Computed values

C23H13NO2 (space group P21/m) / r²SCAN with spin–orbit coupling / r2SCAN+SOC band gap: 1.68 eV